Computed values

* GeSi15 [P1]: r2SCAN mh* (5° from b) 0.31 m₀, hole effective mass perpendicular to that direction 0.32 m₀
* Cl6 Cs2 Na1 V1 [Fm-3m]: r2SCAN+U+rVV10 hull distance 0.0 meV per atom, mass density 3.40 g/cm^3
* Au1 Cu1 Pt1 Ti1 [I-4m2]: PBEsol ΔEf -0.5 eV atom⁻¹
* P1 Sc1 Se1 Zr1 [R3m]: r2SCAN DOS at EF 0.27 per eV per atom
* pyrite-type gold diantimonide: r2SCAN upper limit of the phonon spectrum 162 cm-1, ⟨ωph⟩ 106 cm-1, θD (from mean phonon frequency) 204 K, width of the largest phonon bandgap 0 cm-1, E_ZPE 19.8 meV per atom, specific heat capacity at constant volume cV (T = 298 K) 0.166 J/(g K); vs measured: Debye temperature = 152 K (from 197Au recoil-free fraction, Mössbauer recoil-free fraction)
* In2 O5 Zn2 [P63/mmc]: r2SCAN electron effective mass 0.20 m₀
* Fe2 Nb8 Pd1 Sb4 [I-42m]: r2SCAN shortest Fe–Fe bond length 2.48 angstrom, shortest Nb–Fe distance 2.63 angstrom, shortest Pd–Sb distance 2.63 angstrom
* delta-ammonium bromide: HSE06 calculated energy gap 5.5 eV
* Ag1 Nb1 O7 Se2 [Cmcm]: r2SCAN+rVV10 shortest Se–O distance 1.67 angstrom, shortest Nb–O distance 1.93 angstrom, shortest Ag–O distance 2.42 angstrom
* Mo4 Ru3 [I4/mmm]: PBEsol calculated energy gap 0.0 eV
* Ag2 Hf1 O6 Te1 [Fm-3m]: QSGW calculated energy gap 4.2 eV
* Pu3 Rb4 Sb1 Te8 [R-3m]: r2SCAN+rVV10 Sb 5s-band center vs. VBM (occupied states) -8.41 eV, antimony 5p occupation number per atom 2.5, tellurium 5s occupation number per atom 1.7, Te 5s-band center vs. VBM (occupied states) -10.27 eV, tellurium 5p occupation number per atom 4.6, Te 5p-band center vs. VBM (occupied states) -1.79 eV
* Cr3 Ir7 [Amm2]: r2SCAN largest local moment 2.13 μ_B, Js 0.00 T, absolute DOS spin polarization at EF 0.00 %
* Al1 Mo4 Nb5 [P4/mmm]: r2SCAN ΔEf -0.2 eV atom⁻¹
* Al1 Ta1 Y1 [P4/nmm]: MACE-MPA-0 (machine-learned potential) elastic stiffness coefficient c11 88.69 GPa, elastic stiffness coefficient c12 95.12 GPa, elastic stiffness coefficient c13 56.67 GPa, elastic stiffness coefficient c33 148.1 GPa, elastic stiffness coefficient c44 43.69 GPa
* orthorhombic tetraindium triselenide (100)/tetragonal silver aluminum sulfide (110) heterojunction: r2SCAN+rVV10 with HSE06 band edges valence band offset Ev(In4Se3) − Ev(AgAlS2) 1.38 eV, conduction band offset Ec(In4Se3) − Ec(AgAlS2) -1.19 eV
* Cl3 Cr1 Rb1 [C2/c]: r2SCAN+U+rVV10 shortest Cr–Cl distance 2.38 angstrom, shortest Rb–Cl distance 3.32 angstrom
* Li7 O6 Sb1 [R3]: r2SCAN electron polaron coupling constant α 2.44, conduction-band polaron binding energy 203 meV, electron polaron mass 1.1 m₀, average LO phonon energy 80 meV
* Mg30 Nb1 O32 V1 [P4/mmm]: r2SCAN+U electron effective mass 0.37 m₀
* MnC4H4O4·4H2O [P-1]: r2SCAN+U+rVV10 mean onsite force constant of the manganese atoms 151 N/m, mean onsite force constant of the hydrogen atoms 243 N/m, mean onsite force constant of the carbon atoms 846 N/m, mean onsite force constant of the oxygen atoms 476 N/m
* Hf1 La1 Pd2 [P4/mmm]: r2SCAN shortest Hf–Pd distance 2.79 angstrom, shortest La–Pd distance 3.30 angstrom
* Cd1 P1 Sb1 Sn1 [Cc]: G0W0 from r2SCAN G₀W₀ onset energy for fast impact ionization by hot electrons 4.43 eV, one-shot GW band gap adopted for the impact-ionization rate calculation 0.49 eV, onset energy of fast impact ionization for holes (G0W0) 3.5 eV, hot-electron lifetime 15 eV above the conduction band edge (G0W0) 0.47 fs
* TiCoNi [Imma]: r2SCAN (remark: doubtful: the cell and its end members may not have kept one structure) mixing enthalpy with respect to Fd-3m TiCo2 and Fd-3m TiNi2 -31.57 meV per atom
* Br1 O4 Tb1 W1 [P-1]: r2SCAN B/G ratio 2.08, speed of sound (longitudinal) 3.47 km/s, transverse elastic wave velocity vt 1.87 km/s, Debye sound velocity vD 2.09 km/s, θD 238 K, minimum lattice contribution to the thermal conductivity 0.58 W m⁻¹ K⁻¹
* Co1 Mn3 Nb2 [P63/mmc]: r2SCAN shear modulus G 95 GPa, Young's modulus E 235 GPa
* Ag2 Au1 Ca3 [Cmmm]: r2SCAN calcium 3d density of states at the Fermi energy per eV per calcium atom 0.82, silver 4d density of states at the Fermi energy per eV per silver atom 0.032, gold 5d density of states at the Fermi energy per eV per gold atom 0.047
* Sc4 Zn1 Zr1 [P4/mmm], Ag at the Zn position (Ag_Zn), 1 in every 4 substituted: PET-OMat-S (machine-learned potential) substitution energy E_sub 0.3 eV
* Ca3 Ge1 N1 [Pm-3m]: r2SCAN K0 61 GPa
* Ca1 Cu5 O6 [P42/mmc]: r2SCAN+U ΔEf -1.2 eV atom⁻¹
* Cd1 Mo1 Np1 O6 [P42nm]: r2SCAN shortest Mo–O distance 1.90 angstrom, shortest Np–O distance 2.18 angstrom, shortest Cd–O distance 2.24 angstrom
* Ba2Ni2ClF7 [P21/m], at 300 K: r2SCAN+U 50% quantile of the κL-weighted phonon frequency distribution 43 cm-1, 90% quantile of the κL-weighted phonon frequency distribution 173 cm-1
* Ge2 Ni2 Sc1 [I4/mmm]: HSE12s+SOC cell volume per atom 15 A^3/atom